Calculated properties

## tetragonal SrFI (P4/nmm, #129)
PBE+D3(BJ) results
conventional cell volume: 157.6 Å³
number of atoms in the cell: 6

## CsCl-type osmium monosilicide
optB88-vdW results
conventional cell volume (Z = 1): 26.06 Å³

## LaGaTe2 (Pmc21)
r2SCAN+rVV10 results
conventional cell volume: 496.8 Å³
number of atoms in the cell: 16

## orthorhombic ZrV2C2 (Immm, #71)
PET-MAD-S 1.6 (machine-learned potential) results
conventional cell volume (10 atoms): 125.4 Å³
volume per atom: 12.54 Å³

## tetragonal Al2AsP (P-4m2, #115)
DFT-r2SCAN results
conventional cell volume: 86.72 Å³
number of formula units Z: 1

## rhombohedral BaGa2As2O7 (R32, #155)
DFT-r2SCAN results
conventional cell volume (hexagonal axes): 622.6 Å³
number of formula units Z: 3

## orthorhombic ScPTe (Pmm2, #25)
r2SCAN+rVV10 results
conventional cell volume: 148.9 Å³
number of formula units Z: 2
volume per atom: 24.82 Å³

## monoclinic CsNaMgO2 (C2/c, #15)
DFT-PBEsol results
conventional cell volume (Z = 4): 332.6 Å³

## monoclinic LiNiCrO3 (C2/m, #12)
r2SCAN+U results
conventional cell volume (24 atoms): 212.6 Å³

## monoclinic Mn2F5 (C2/c, #15)
r2SCAN+rVV10 results
conventional cell volume: 363.4 Å³
number of atoms in the cell: 28

## LiSe2 (P21/c)
WC results
conventional cell volume: 276.4 Å³
number of formula units Z: 4

## cubic Zr4C3N (Pm-3m, #221)
DFT-r2SCAN results
conventional cell volume (8 atoms): 102.6 Å³

## CsRbRuCl4Br2 (I-4m2)
rMS-RPBEl results
conventional cell volume: 676.1 Å³
number of atoms in the cell: 18
volume per atom: 37.56 Å³

## HgMg3S2Se2 (P3m1)
TPSS results
conventional cell volume: 206.7 Å³
number of formula units Z: 1

## cubic KGa6 (Pm-3m, #221)
DFT-PBEsol results
conventional cell volume (Z = 1): 213.9 Å³

## tetragonal Ca2Ru3CuGe4 (P-4m2, #115)
DFT-r2SCAN results
conventional cell volume (10 atoms): 178.9 Å³